Calculations on cubic antiperovskite Ca₃PN(110)/tetragonal CuGaSe₂(110) with r2SCAN+rVV10 yield a W_sep of 1.10 J/m^2 and a minimum interfacial distance of 1.85 angstrom.

With r2SCAN+rVV10, we obtain for cubic LaP(100)/cubic Lu₂Ti₂O₇(100) a W_sep of 0.80 J/m^2, a minimum interfacial distance of 2.20 angstrom and an interface dipole potential step ΔV of -0.16 eV.

With r2SCAN+rVV10, we obtain for cubic Si(110)/tetragonal InGaSb₂(100) [zincblende (110)] a W_sep of 1.59 J/m^2, a minimum interfacial distance of 2.39 angstrom and an interface dipole potential step ΔV of 0.58 eV.

Calculations on Ir(111) on Al-ended Ti3AlC2(0001) (312 MAX structure) with r2SCAN+rVV10 (remark: this method failed its lab check) yield a W_sep of 4.77 J/m^2, an adhesion work (no more than twice the surface energy of the metal) of 4.77 J/m^2 and a wetting angle of 50 °.

With r2SCAN+rVV10, we obtain for Im-3 IrP3(110) on F-43m YNiSb(110) a W_sep of 2.50 J/m^2, a minimum interfacial distance of 2.13 angstrom and an interface dipole potential step ΔV of 0.60 eV.

With r2SCAN+rVV10, we obtain for palmierite-type Ba₃V₂O₈(011̄2)/tetragonal CuInSe₂(110), coincidence cell 2 a W_sep of 0.787 J/m^2, a minimum interfacial distance of 2.04 angstrom and an interface dipole potential step ΔV of -1.79 eV.

With r2SCAN+rVV10, we obtain for trigonal SrGeTeO₆(0001)/rhombohedral LiCoO₂(0001) a W_sep of 2.04 J/m^2, a minimum interfacial distance of 2.05 angstrom and an interface dipole potential step ΔV of -1.89 eV.

With r2SCAN+rVV10, we obtain for rhombohedral NaHF₂(011̄2)/cubic Lu₂O₃(100) a W_sep of 1.35 J/m^2, a minimum interfacial distance of 0.96 angstrom and an interface dipole potential step ΔV of -0.27 eV.

Calculations on orthorhombic Cu₂GeTe₃(010)/rhombohedral Al₂O₃(0001) with r2SCAN+rVV10 (remark: this method failed a lab check: work of separation) yield a W_sep of 0.440 J/m^2.

With r2SCAN+rVV10, we obtain for orthorhombic PdSi(111)/rhombohedral AgInO₂(011̄2) (remark: this method failed a lab check: work of separation) a W_sep of 1.89 J/m^2.

With r2SCAN+rVV10, we obtain for P-6m2 MoP(0001) on P-3m1 PtSe2(0001) a W_sep of 2.41 J/m^2, a minimum interfacial distance of 2.42 angstrom and a contact potential of -0.72 eV.

With r2SCAN+rVV10, we obtain for monoclinic Y₂GeO₅(201̄)/hexagonal MoSe₂(0001) a W_sep of 0.368 J/m^2, a minimum interfacial distance of 2.70 angstrom and an interface dipole potential step ΔV of 0.102 eV.

Calculations on P63/mmc Ru(10-10) on P63/mmc Os(10-10), fit 2 with r2SCAN+rVV10 yield a W_sep of 7.77 J/m^2, a minimum interfacial distance of 2.66 angstrom and a contact potential of -0.388 eV.

Calculations on cubic SrTl(110)/tetragonal InGaP₂(100) [zincblende (110)] with r2SCAN+rVV10 (remark: this method failed a lab check: work of separation) yield a W_sep of 1.57 J/m^2.

Calculations on trigonal Te(101̄0)/rhombohedral MgAl₂Se₄(0001) with r2SCAN+rVV10 yield a W_sep of 0.19 J/m^2, a minimum interfacial distance of 3.61 angstrom and an interface dipole potential step ΔV of 0.10 eV.

Calculations on pyrite-type CuS₂(110)/cubic ScPdSb(110) with r2SCAN+rVV10 (remark: this method failed a lab check: work of separation) yield a W_sep of 2.14 J/m^2.

With r2SCAN+rVV10, we obtain for Fdd2 TiP2S6(100) on P-31m BaSb2O6(10-12) a W_sep of 0.49 J/m^2, a minimum interfacial distance of 1.77 angstrom and an interface dipole potential step ΔV of 0.09 eV.

Calculations on Cmc21 Rb2Se3(110) on Cmcm La3TaO7(110) with r2SCAN+rVV10 yield a W_sep of 0.645 J/m^2, a minimum interfacial distance of 2.68 angstrom and an interface dipole potential step ΔV of -0.484 eV.

Calculations on orthorhombic Ta₃I₇(001)/tetragonal HgCdTe₂(001) [zincblende (100)] with r2SCAN+rVV10 yield a W_sep of 0.18 J/m^2, a minimum interfacial distance of 3.29 angstrom and an interface dipole potential step ΔV of -0.30 eV.

Calculations on monoclinic SrBi₂O₄(100)/TiO₂(110) (P4₂/mnm) with r2SCAN+rVV10 yield a W_sep of 0.64 J/m^2, a minimum interfacial distance of 1.75 angstrom and an interface dipole potential step ΔV of -2.16 eV.

With r2SCAN+rVV10, we obtain for body-centered tetragonal In(001)/orthorhombic MoP₂(010) a W_sep of 1.30 J/m^2, a minimum interfacial distance of 2.76 angstrom and a contact potential of -1.01 eV.

Calculations on C15 YRh₂(100)/CsCl-type LiTl(100) with r2SCAN+rVV10 yield a W_sep of 2.42 J/m^2, a minimum interfacial distance of 2.69 angstrom and a contact potential of 0.479 eV.

With r2SCAN+rVV10, we obtain for Fm-3m BaS(100) on Pca21 HfO2(100) a W_sep of 0.883 J/m^2, a minimum interfacial distance of 2.42 angstrom and an interface dipole potential step ΔV of -1.88 eV.

With r2SCAN+rVV10, we obtain for fcc Co(111)/rhombohedral Bi₂Te₂Se(0001) (remark: this method failed a lab check: work of separation) a W_sep of 1.21 J/m^2.